DFT results

ordered In0.5Al0.5BN2 (Pm) | DFT-PBEsol | conventional cell volume 71.79 Å³ | number of atoms in the cell 8 | volume per atom 8.974 Å³
CaCdV2O7 (C2) | r²SCAN+D3(BJ)-ATM | conventional cell volume (22 atoms) 313.3 Å³
RuIrSi2 (P21) | MACE-MPA-0 (machine-learned potential) | conventional cell volume 104.6 Å³ | number of atoms in the cell 8
RuCo2PdSi8 (P2/m) | DFT-PBEsol | conventional cell volume (Z = 1) 165.9 Å³
Ba3Ce2O7 (I4/mmm) | DFT-r2SCAN | conventional cell volume (24 atoms) 441.1 Å³
ThSe2 (Pnma) | rev-vdW-DF2 | conventional cell volume 304.7 Å³ | number of formula units Z 4
ScYAlN3 (P3m1) | DFT-PBEsol | conventional cell volume 67.32 Å³ | number of formula units Z 1 | volume per atom 11.22 Å³
Ni2PtGa3 (Cmmm) | DFT-PBE | conventional cell volume 188.2 Å³ | number of atoms in the cell 12